DFT results

DFT (PBEsol) gives EuAgTeF (P4/nmm) (+3% uniaxial strain along [110]) an atomic volume of 21 Å3/atom.
DFT (r2SCAN) predicts that LaAgW₂O₈ (C2/m) has a bulk modulus −V(∂P/∂V) of 93.8 GPa.
DFT (r2SCAN) predicts that the (101) CuGaSnS₄ surface (I4̄) has a surface energy γ of 0.5 J/m^2.
DFT (PBEsol) gives a neutral strontium monovacancy (9-fold site) in Sr₈PtBi₅ (I4̄) (28-atom cell) an electronic density of states near the Fermi level (within about 0.4 eV) of 0.356 states/eV per atom.
r²SCAN shifted to the HSE06 gap predicts that LaMnN₃ (C2/m) has a theoretical excess of the optical onset over the energy gap of 0.43 eV, a direct-transition absorption onset at α = 10 × 10⁴ cm⁻¹ of 2.62 eV, an α at 589 nm (direct transitions only) of 0.00 per μm and an ideal solar cell efficiency for a 0.5 μm thick absorber with direct absorption only of 12.7 %.
SCAN+rVV10 gives PbSiS₂Se₂ (C2) a hole conductivity effective mass (directional harmonic mean) of 0.498 mₑ.
DFT (r2SCAN) gives ZnTa2N4 (Fd-3m) a valence-band separation E_v1 − E_v2 of 0.00 eV.
r²SCAN+rVV10 gives ZnTe(111)B/Bi₂Te₂S(0001) an ideal work of separation (W_sep) of 0.427 J/m^2, a minimum interfacial distance of 2.57 Å and an interface dipole Δ of 0.467 eV.